Calculated properties

Li5PS in P4/mmm (-0.8% uniaxial strain along [001]) was studied in PET-MAD-S 1.6+D3(BJ) (machine-learned potential), where its volume equals 13.6 Å³/atom.
Within DFT-PBEsol, Cd3Zn2Se2Te3 in Imm2, orthorhombic (biaxially strained by -2% in the (010) plane) is found to have a volume of 28.4 Å³/atom.